DFT results

CaGa2O4 (calcium gallium oxide) (space group #227); r2SCAN+rVV10; unit-cell volume 651.1 Å³; number of atoms in the cell 56
Ga3S7 (gallium sulfide) (space group #166); r2SCAN+rVV10; unit-cell volume (hexagonal axes, 60 atoms) 1123 Å³
Ca4H6BrCl (space group C2/m); r2SCAN; unit-cell volume (24 atoms) 348.2 Å³
GdPtCu2Zn2 intermetallic (space group #38); r2SCAN+rVV10; unit-cell volume 191.8 Å³; number of atoms in the cell 12; volume per atom 15.98 Å³
PdCd intermetallic (space group #221); optB88-vdW; unit-cell volume 35.45 Å³; number of formula units Z 1
SrGeBr6 (space group Fm-3m); rev-vdW-DF2; unit-cell volume (Z = 4) 1355 Å³
AgY4Na3Se4S4 (space group #12); r2SCAN; unit-cell volume 763.8 Å³; number of atoms in the cell 32
SnGe2Si2 (space group #12); PBEsol; unit-cell volume 473.8 Å³; number of formula units Z 4
IrPd3 intermetallic (space group #221); LDA; unit-cell volume 55.76 Å³; number of atoms in the cell 4
RhSi (rhodium silicide) (space group #62); r2SCAN; unit-cell volume 109.2 Å³; number of atoms in the cell 8
LiBeSb (lithium beryllium antimonide) (space group #186); PBEsol+D3(BJ); unit-cell volume 93.76 Å³; number of atoms in the cell 6
HfAuIn intermetallic (space group #216); PET-MAD-S 1.6 (machine-learned potential); unit-cell volume 265.0 Å³; number of formula units Z 4; volume per atom 22.08 Å³
K2RuMoO6 (potassium ruthenium molybdenum oxide) (space group #123); PBE; unit-cell volume (Z = 1) 121.5 Å³
Cs2WF7 (cesium tungsten fluoride) (space group #62); r2SCAN+U; unit-cell volume (40 atoms) 812.0 Å³
B2 AgY; MS2; unit-cell volume (2 atoms) 47.18 Å³
LiInTa2N4 (space group F222); SevenNet-0 (machine-learned potential); unit-cell volume 347.1 Å³; number of atoms in the cell 32
rock salt SnSe (space group #225); SCAN; unit-cell volume (Z = 4) 218.3 Å³
ordered Cs0.5Rb0.5LiS (space group #99); PBE0; unit-cell volume (6 atoms) 150.2 Å³; volume per atom 25.04 Å³
LiMnN (space group P4/nmm); r2SCAN; unit-cell volume 61.02 Å³; number of atoms in the cell 6
HfZrTi2O8 (space group Cmm2); SevenNet-0+D3(BJ) (machine-learned potential); unit-cell volume (24 atoms) 279.7 Å³
HfNb2C3 (hafnium niobium carbide) (space group #71); PET-OMat-S (machine-learned potential); unit-cell volume (12 atoms) 141.1 Å³
NdAlSi2 (neodymium aluminum silicide) (space group #164); PBEsol; unit-cell volume 159.7 Å³; number of atoms in the cell 8; volume per atom 19.97 Å³
LiCo2F6 (lithium cobalt fluoride) (space group #102); PBE+U; unit-cell volume (Z = 2) 202.1 Å³
Lu3ScS4 (lutetium scandium sulfide) (space group #221); MACE-MPA-0 (machine-learned potential); unit-cell volume (8 atoms) 154.0 Å³